Task: estimate the r2SCAN+SOC result for Li₃RhH₄ in #63 (remark: The undoped crystal's own electrons and holes change the coefficient by 10 μV/K or more up to 10¹⁹ per cm³ at 600 K and up to 10²⁰ at 900 K, and the second set's often at heavier doping and lower temperature too. Those values, of which some even have their sign reversed, hang on the gap, and on giving electrons and holes the same relaxation time. r2SCAN usually makes a gap too narrow. HSE06 gives these bands a gap of 1.00 eV).
Answer: intrinsic conductivity normalised by the relaxation time τ at 300 K 0.00050 ×10¹⁸ per Ω m s, intrinsic conductivity normalised by the relaxation time τ at 600 K 0.19 ×10¹⁸ per Ω m s and intrinsic conductivity normalised by the relaxation time τ at 900 K 1.7 ×10¹⁸ per Ω m s

Task: estimate the r2SCAN+SOC result for calcium triphosphide (CaP₃) in #2 (remark: The undoped crystal's own electrons and holes change the coefficient by 10 μV/K or more up to 10¹⁹ per cm³ at 300 K, up to 10²⁰ at 600 K and up to 10²⁰ at 900 K, and the second set's often at heavier doping and lower temperature too. Those values, of which some even have their sign reversed, hang on the gap, and on giving electrons and holes the same relaxation time. r2SCAN usually makes a gap too narrow. HSE06 gives these bands a gap of 0.33 eV).
Answer: conductivity-to-relaxation-time ratio (undoped, most conductive direction, 300 K) 1.5 ×10¹⁸ per Ω m s, conductivity-to-relaxation-time ratio (undoped, most conductive direction, 600 K) 3.4 ×10¹⁸ per Ω m s, conductivity-to-relaxation-time ratio (undoped, most conductive direction, 900 K) 5.8 ×10¹⁸ per Ω m s, second-largest eigenvalue of the σ/τ tensor at zero doping and 300 K 0.53 ×10¹⁸ per Ω m s, second-largest eigenvalue of the σ/τ tensor at zero doping and 600 K 1.8 ×10¹⁸ per Ω m s and second-largest eigenvalue of the σ/τ tensor at zero doping and 900 K 3.8 ×10¹⁸ per Ω m s

Task: estimate the r2SCAN+SOC result for MgSnAsP in #24.
Answer: intrinsic conductivity normalised by the relaxation time τ at 900 K 0.00097 ×10¹⁸ per Ω m s

Q: What does r2SCAN+SOC give for γ-ZrNiH₃ (remark: The undoped crystal's own electrons and holes change the coefficient by 10 μV/K or more up to 10²¹ per cm³ at 300 K, up to 10²¹ at 600 K and up to 10²¹ at 900 K, and the second set's often at heavier doping and lower temperature too. Those values hang on the overlap, and on giving electrons and holes the same relaxation time. r2SCAN can close a real gap)?
A: The σ_a/τ (undoped, 300 K) is 390 ×10¹⁸ per Ω m s, the σ_a/τ (undoped, 600 K) is 390 ×10¹⁸ per Ω m s, the σ_a/τ (undoped, 900 K) is 390 ×10¹⁸ per Ω m s, the undoped electrical conductivity over relaxation time along the b axis at 300 K is 240 ×10¹⁸ per Ω m s, the undoped electrical conductivity over relaxation time along the b axis at 600 K is 250 ×10¹⁸ per Ω m s and the undoped electrical conductivity over relaxation time along the b axis at 900 K is 250 ×10¹⁸ per Ω m s.

Q: What does HSE06+SOC give for InAl3Te4 in P63mc?
A: The σ_a/τ (undoped, 600 K) is 3e-05 ×10¹⁸ per Ω m s and the σ_a/τ (undoped, 900 K) is 0.0035 ×10¹⁸ per Ω m s.

Task: estimate the r2SCAN+SOC result for Sr₂AgAuO₄ in #12.
Answer: conductivity-to-relaxation-time ratio (undoped, most conductive direction, 900 K) 0.00071 ×10¹⁸ per Ω m s, second-largest eigenvalue of the σ/τ tensor at zero doping and 900 K 0.00062 ×10¹⁸ per Ω m s and smallest eigenvalue of the σ/τ tensor at zero doping and 900 K 0.00014 ×10¹⁸ per Ω m s

Q: What does HSE06+SOC give for SrCa₈Sb₆ in #148?
A: The σ_a/τ (undoped, 900 K) is 0.00059 ×10¹⁸ per Ω m s and the ratio of c-axis electrical conductivity to relaxation time at 900 K without doping is 0.0014 ×10¹⁸ per Ω m s.

Task: estimate the r2SCAN+SOC result for zincblende cadmium telluride in #216 (remark: The undoped crystal's own electrons and holes change the coefficient by 10 μV/K or more up to 10¹⁸ per cm³ at 900 K, and the second set's often at heavier doping and lower temperature too. Those values hang on the gap, and on giving electrons and holes the same relaxation time. r2SCAN usually makes a gap too narrow. HSE06 gives these bands a gap of 1.28 eV).
Answer: intrinsic conductivity normalised by the relaxation time τ at 600 K 0.00033 ×10¹⁸ per Ω m s and intrinsic conductivity normalised by the relaxation time τ at 900 K 0.013 ×10¹⁸ per Ω m s

Task: estimate the r2SCAN+SOC result for ordered Bi₂Se₁.₅S₁.₅ in #26 (remark: The undoped crystal's own electrons and holes change the coefficient by 10 μV/K or more up to 10¹⁹ per cm³ at 900 K, and the second set's often at heavier doping and lower temperature too. Those values hang on the gap, and on giving electrons and holes the same relaxation time. r2SCAN usually makes a gap too narrow. HSE06 gives these bands a gap of 1.11 eV).
Answer: intrinsic conductivity normalised by the relaxation time τ at 600 K 0.0012 ×10¹⁸ per Ω m s and intrinsic conductivity normalised by the relaxation time τ at 900 K 0.035 ×10¹⁸ per Ω m s

Task: estimate the r2SCAN+SOC result for PtP₂S₆ in #5 (remark: The undoped crystal's own electrons and holes change the coefficient by 10 μV/K or more up to 10¹⁸ per cm³ at 900 K, and the second set's often at heavier doping and lower temperature too. Those values hang on the gap, and on giving electrons and holes the same relaxation time. r2SCAN usually makes a gap too narrow. HSE06 gives these bands a gap of 1.85 eV).
Answer: conductivity-to-relaxation-time ratio (undoped, most conductive direction, 600 K) 6.8e-05 ×10¹⁸ per Ω m s, conductivity-to-relaxation-time ratio (undoped, most conductive direction, 900 K) 0.0067 ×10¹⁸ per Ω m s, second-largest eigenvalue of the σ/τ tensor at zero doping and 600 K 6.8e-05 ×10¹⁸ per Ω m s, second-largest eigenvalue of the σ/τ tensor at zero doping and 900 K 0.0063 ×10¹⁸ per Ω m s, smallest eigenvalue of the σ/τ tensor at zero doping and 600 K 4.1e-05 ×10¹⁸ per Ω m s and smallest eigenvalue of the σ/τ tensor at zero doping and 900 K 0.0043 ×10¹⁸ per Ω m s

Q: What does r2SCAN+SOC give for NbRuP in Pnma (remark: The undoped crystal's own electrons and holes change the coefficient by 10 μV/K or more up to 10²¹ per cm³ at 300 K, up to 10²¹ at 600 K and up to 10²¹ at 900 K, and the second set's often at heavier doping and lower temperature too. Those values, of which some even have their sign reversed, hang on the overlap, and on giving electrons and holes the same relaxation time. r2SCAN can close a real gap. HSE06 gives these bands no gap)?
A: The σ_a/τ (undoped, 300 K) is 91 ×10¹⁸ per Ω m s, the σ_a/τ (undoped, 600 K) is 92 ×10¹⁸ per Ω m s, the σ_a/τ (undoped, 900 K) is 93 ×10¹⁸ per Ω m s, the undoped electrical conductivity over relaxation time along the b axis at 300 K is 90 ×10¹⁸ per Ω m s, the undoped electrical conductivity over relaxation time along the b axis at 600 K is 92 ×10¹⁸ per Ω m s and the undoped electrical conductivity over relaxation time along the b axis at 900 K is 97 ×10¹⁸ per Ω m s.

Q: What does HSE06+SOC give for molybdenum ditelluride (MoTe₂) in #187?
A: The intrinsic conductivity normalised by the relaxation time τ at 600 K is 5.9e-05 ×10¹⁸ per Ω m s and the intrinsic conductivity normalised by the relaxation time τ at 900 K is 0.0060 ×10¹⁸ per Ω m s.

Q: What does r2SCAN+SOC give for BaLaAuTe₂Se in #63 (remark: The undoped crystal's own electrons and holes change the coefficient by 10 μV/K or more up to 10¹⁸ per cm³ at 900 K, and the second set's often at heavier doping and lower temperature too. Those values hang on the gap, and on giving electrons and holes the same relaxation time. r2SCAN usually makes a gap too narrow. HSE06 gives these bands a gap of 1.31 eV)?
A: The intrinsic conductivity normalised by the relaxation time τ at 600 K is 9.7e-05 ×10¹⁸ per Ω m s and the intrinsic conductivity normalised by the relaxation time τ at 900 K is 0.0064 ×10¹⁸ per Ω m s.

Q: What does r2SCAN+SOC give for AlB2-type zirconium diboride (remark: The undoped crystal's own electrons and holes change the coefficient by 10 μV/K or more up to 10²¹ per cm³ at 300 K, up to 10²¹ at 600 K and up to 10²¹ at 900 K, and the second set's often at heavier doping and lower temperature too. Those values, of which some even have their sign reversed, hang on the overlap, and on giving electrons and holes the same relaxation time. r2SCAN can close a real gap. HSE06 gives these bands no gap)?
A: The σ_a/τ (undoped, 300 K) is 430 ×10¹⁸ per Ω m s, the σ_a/τ (undoped, 600 K) is 420 ×10¹⁸ per Ω m s, the σ_a/τ (undoped, 900 K) is 420 ×10¹⁸ per Ω m s, the ratio of c-axis electrical conductivity to relaxation time at 300 K without doping is 390 ×10¹⁸ per Ω m s, the ratio of c-axis electrical conductivity to relaxation time at 600 K without doping is 390 ×10¹⁸ per Ω m s and the ratio of c-axis electrical conductivity to relaxation time at 900 K without doping is 390 ×10¹⁸ per Ω m s.

Q: What does r2SCAN+SOC give for RbAuBr3 in C2/m (remark: The undoped crystal's own electrons and holes change the coefficient by 10 μV/K or more up to 10¹⁹ per cm³ at 600 K and up to 10²⁰ at 900 K, and the second set's often at heavier doping and lower temperature too. Those values, of which some even have their sign reversed, hang on the gap, and on giving electrons and holes the same relaxation time. r2SCAN usually makes a gap too narrow. HSE06 gives these bands a gap of 0.76 eV)?
A: The smallest eigenvalue of the σ/τ tensor at zero doping and 300 K is 0.00020 ×10¹⁸ per Ω m s, the smallest eigenvalue of the σ/τ tensor at zero doping and 600 K is 0.022 ×10¹⁸ per Ω m s and the smallest eigenvalue of the σ/τ tensor at zero doping and 900 K is 0.13 ×10¹⁸ per Ω m s.

Q: What does r2SCAN+SOC give for SmCuSn in #186 (remark: The undoped crystal's own electrons and holes change the coefficient by 10 μV/K or more up to 10²⁰ per cm³ at 300 K, up to 10²⁰ at 600 K and up to 10²¹ at 900 K, and the second set's often at heavier doping and lower temperature too. Those values, of which some even have their sign reversed, hang on the overlap, and on giving electrons and holes the same relaxation time. r2SCAN can close a real gap. In the DFT code and without spin-orbit coupling, HSE06 gives these bands no gap)?
A: The intrinsic conductivity normalised by the relaxation time τ at 300 K is 66 ×10¹⁸ per Ω m s, the intrinsic conductivity normalised by the relaxation time τ at 600 K is 66 ×10¹⁸ per Ω m s and the intrinsic conductivity normalised by the relaxation time τ at 900 K is 67 ×10¹⁸ per Ω m s.

Task: estimate the HSE06+SOC result for CuP₁₀ in #2.
Answer: intrinsic conductivity normalised by the relaxation time τ at 900 K 0.00042 ×10¹⁸ per Ω m s

Q: What does r2SCAN+SOC give for NaBeAs in #194?
A: The intrinsic conductivity normalised by the relaxation time τ at 900 K is 0.00096 ×10¹⁸ per Ω m s.

Task: estimate the r2SCAN+SOC result for K2PdP2 in Cmcm (remark: The undoped crystal's own electrons and holes change the coefficient by 10 μV/K or more up to 10¹⁸ per cm³ at 900 K, and the second set's often at heavier doping and lower temperature too. Those values hang on the gap, and on giving electrons and holes the same relaxation time. r2SCAN usually makes a gap too narrow. HSE06 gives these bands a gap of 1.77 eV).
Answer: intrinsic conductivity normalised by the relaxation time τ at 600 K 0.00081 ×10¹⁸ per Ω m s and intrinsic conductivity normalised by the relaxation time τ at 900 K 0.041 ×10¹⁸ per Ω m s

Q: What does r2SCAN+SOC give for InAl₂As₃ in #9?
A: The intrinsic conductivity normalised by the relaxation time τ at 900 K is 0.00023 ×10¹⁸ per Ω m s.

Q: What does r2SCAN+SOC give for GeS in P4/nmm (remark: The undoped crystal's own electrons and holes change the coefficient by 10 μV/K or more up to 10¹⁸ per cm³ at 900 K, and the second set's often at heavier doping and lower temperature too. Those values hang on the gap, and on giving electrons and holes the same relaxation time. r2SCAN usually makes a gap too narrow. HSE06 gives these bands a gap of 1.13 eV)?
A: The intrinsic conductivity normalised by the relaxation time τ at 600 K is 0.0042 ×10¹⁸ per Ω m s and the intrinsic conductivity normalised by the relaxation time τ at 900 K is 0.15 ×10¹⁸ per Ω m s.

Task: estimate the r2SCAN+SOC result for LaAuTeS in R-3m (remark: The undoped crystal's own electrons and holes change the coefficient by 10 μV/K or more up to 10¹⁹ per cm³ at 300 K, up to 10²⁰ at 600 K and up to 10²⁰ at 900 K, and the second set's often at heavier doping and lower temperature too. Those values, of which some even have their sign reversed, hang on the gap, and on giving electrons and holes the same relaxation time. r2SCAN can close a real gap).
Answer: σ_a/τ (undoped, 300 K) 3.1 ×10¹⁸ per Ω m s, σ_a/τ (undoped, 600 K) 7.1 ×10¹⁸ per Ω m s, σ_a/τ (undoped, 900 K) 11 ×10¹⁸ per Ω m s, ratio of c-axis electrical conductivity to relaxation time at 300 K without doping 0.22 ×10¹⁸ per Ω m s, ratio of c-axis electrical conductivity to relaxation time at 600 K without doping 0.30 ×10¹⁸ per Ω m s and ratio of c-axis electrical conductivity to relaxation time at 900 K without doping 0.45 ×10¹⁸ per Ω m s

Q: What does HSE06+SOC give for SrAg₂SnSe₂S₂ in #5?
A: The conductivity-to-relaxation-time ratio (undoped, most conductive direction, 600 K) is 0.0011 ×10¹⁸ per Ω m s, the conductivity-to-relaxation-time ratio (undoped, most conductive direction, 900 K) is 0.029 ×10¹⁸ per Ω m s, the second-largest eigenvalue of the σ/τ tensor at zero doping and 600 K is 0.00084 ×10¹⁸ per Ω m s, the second-largest eigenvalue of the σ/τ tensor at zero doping and 900 K is 0.022 ×10¹⁸ per Ω m s, the smallest eigenvalue of the σ/τ tensor at zero doping and 600 K is 0.00043 ×10¹⁸ per Ω m s and the smallest eigenvalue of the σ/τ tensor at zero doping and 900 K is 0.011 ×10¹⁸ per Ω m s.

Task: estimate the r2SCAN+SOC result for bismuth diselenide (BiSe₂) in #12 (remark: The undoped crystal's own electrons and holes change the coefficient by 10 μV/K or more up to 10¹⁸ per cm³ at 600 K and up to 10¹⁹ at 900 K, and the second set's often at heavier doping and lower temperature too. Those values hang on the gap, and on giving electrons and holes the same relaxation time. r2SCAN usually makes a gap too narrow. HSE06 gives these bands a gap of 0.70 eV).
Answer: intrinsic conductivity normalised by the relaxation time τ at 300 K 0.00011 ×10¹⁸ per Ω m s, intrinsic conductivity normalised by the relaxation time τ at 600 K 0.038 ×10¹⁸ per Ω m s and intrinsic conductivity normalised by the relaxation time τ at 900 K 0.38 ×10¹⁸ per Ω m s

Task: estimate the r2SCAN+SOC result for SrCu₂GeSe₄ in #40 (remark: The undoped crystal's own electrons and holes change the coefficient by 10 μV/K or more up to 10¹⁹ per cm³ at 900 K, and the second set's often at heavier doping and lower temperature too. Those values hang on the gap, and on giving electrons and holes the same relaxation time. r2SCAN usually makes a gap too narrow. HSE06 gives these bands a gap of 1.70 eV).
Answer: σ_a/τ (undoped, 600 K) 0.0019 ×10¹⁸ per Ω m s, σ_a/τ (undoped, 900 K) 0.062 ×10¹⁸ per Ω m s, undoped electrical conductivity over relaxation time along the b axis at 600 K 0.00044 ×10¹⁸ per Ω m s, undoped electrical conductivity over relaxation time along the b axis at 900 K 0.015 ×10¹⁸ per Ω m s, ratio of c-axis electrical conductivity to relaxation time at 600 K without doping 0.0010 ×10¹⁸ per Ω m s and ratio of c-axis electrical conductivity to relaxation time at 900 K without doping 0.037 ×10¹⁸ per Ω m s

Task: estimate the HSE06+SOC result for Ba₅Bi₂OSe in #123.
Answer: intrinsic conductivity normalised by the relaxation time τ at 300 K 0.00019 ×10¹⁸ per Ω m s, intrinsic conductivity normalised by the relaxation time τ at 600 K 0.037 ×10¹⁸ per Ω m s and intrinsic conductivity normalised by the relaxation time τ at 900 K 0.27 ×10¹⁸ per Ω m s

Task: estimate the HSE06+SOC result for MgTiNi₂Sb₂ in #122.
Answer: intrinsic conductivity normalised by the relaxation time τ at 300 K 6.2e-05 ×10¹⁸ per Ω m s, intrinsic conductivity normalised by the relaxation time τ at 600 K 0.036 ×10¹⁸ per Ω m s and intrinsic conductivity normalised by the relaxation time τ at 900 K 0.42 ×10¹⁸ per Ω m s

Q: What does HSE06+SOC give for Pt₂NiGe in #69?
A: The σ_a/τ (undoped, 300 K) is 44 ×10¹⁸ per Ω m s, the σ_a/τ (undoped, 600 K) is 57 ×10¹⁸ per Ω m s, the σ_a/τ (undoped, 900 K) is 71 ×10¹⁸ per Ω m s, the undoped electrical conductivity over relaxation time along the b axis at 300 K is 56 ×10¹⁸ per Ω m s, the undoped electrical conductivity over relaxation time along the b axis at 600 K is 68 ×10¹⁸ per Ω m s and the undoped electrical conductivity over relaxation time along the b axis at 900 K is 81 ×10¹⁸ per Ω m s.

Task: estimate the r2SCAN+SOC result for InMo₃Te₃ in #176 (remark: The undoped crystal's own electrons and holes change the coefficient by 10 μV/K or more up to 10²⁰ per cm³ at 300 K, up to 10²⁰ at 600 K and up to 10²⁰ at 900 K, and the second set's often at heavier doping and lower temperature too. Those values, of which some even have their sign reversed, hang on the overlap, and on giving electrons and holes the same relaxation time. r2SCAN can close a real gap).
Answer: intrinsic conductivity normalised by the relaxation time τ at 300 K 46 ×10¹⁸ per Ω m s, intrinsic conductivity normalised by the relaxation time τ at 600 K 50 ×10¹⁸ per Ω m s and intrinsic conductivity normalised by the relaxation time τ at 900 K 50 ×10¹⁸ per Ω m s

Q: What does HSE06+SOC give for Hf2ZrPd4Sb4 in I-42m?
A: The σ_a/τ (undoped, 600 K) is 0.00086 ×10¹⁸ per Ω m s, the σ_a/τ (undoped, 900 K) is 0.040 ×10¹⁸ per Ω m s, the ratio of c-axis electrical conductivity to relaxation time at 600 K without doping is 0.00091 ×10¹⁸ per Ω m s and the ratio of c-axis electrical conductivity to relaxation time at 900 K without doping is 0.042 ×10¹⁸ per Ω m s.

Task: estimate the HSE06+SOC result for Cu₂CdSnSe₂S₂ in #5.
Answer: conductivity-to-relaxation-time ratio (undoped, most conductive direction, 600 K) 0.0014 ×10¹⁸ per Ω m s, conductivity-to-relaxation-time ratio (undoped, most conductive direction, 900 K) 0.038 ×10¹⁸ per Ω m s, second-largest eigenvalue of the σ/τ tensor at zero doping and 600 K 0.0012 ×10¹⁸ per Ω m s, second-largest eigenvalue of the σ/τ tensor at zero doping and 900 K 0.035 ×10¹⁸ per Ω m s, smallest eigenvalue of the σ/τ tensor at zero doping and 600 K 0.0012 ×10¹⁸ per Ω m s and smallest eigenvalue of the σ/τ tensor at zero doping and 900 K 0.034 ×10¹⁸ per Ω m s

Q: What does HSE06+SOC give for ZnMoN₂ in #194?
A: The σ_a/τ (undoped, 600 K) is 0.00060 ×10¹⁸ per Ω m s, the σ_a/τ (undoped, 900 K) is 0.025 ×10¹⁸ per Ω m s, the ratio of c-axis electrical conductivity to relaxation time at 600 K without doping is 0.00067 ×10¹⁸ per Ω m s and the ratio of c-axis electrical conductivity to relaxation time at 900 K without doping is 0.028 ×10¹⁸ per Ω m s.